DFT results

Q: What does HSE give for Cr on Si's site in amorphous Si3N4 (mean over sites) (remark: this method failed its lab check in oxides; a learned potential made the glass; only 1 of 6 sites gave a value)?
A: The U_eff (q = +1) is 1.06 eV.

Q: What does HSE give for As_Si in a-Hf2Si2N2O5 (average over sites) (remark: this method failed its lab check in oxides; a learned potential made the glass)?
A: The U_eff (q = 0) is -1.86 eV.